Q: What does derived from G₀W₀@HSE06 give for K₃NCl₆ (C2/m) (start: HSE06)?
A: The E_g(G0W0) − E_g(HSE06) is 2.07 eV.

Q: What does derived from G₀W₀@HSE06 give for PtBaF₅ (P-1)?
A: The E_g(G0W0) − E_g(HSE06) is 2.53 eV.

Q: What does derived from G₀W₀@HSE06 give for BaS (Pm-3m)?
A: The E_g(G0W0) − E_g(HSE06) is 0.76 eV.

Task: estimate the derived from G₀W₀@HSE06 result for KCsH₂ (R-3m) (start: HSE06).
Answer: E_g(G0W0) − E_g(HSE06) 1.82 eV

Task: estimate the derived from G₀W₀@HSE06 result for Sr2C2S (Cmme) (start: HSE06).
Answer: E_g(G0W0) − E_g(HSE06) 1.37 eV

Q: What does derived from G₀W₀@HSE06 give for TlKH₄ (I4₁/a) (start: HSE06)?
A: The E_g(G0W0) − E_g(HSE06) is 1.57 eV.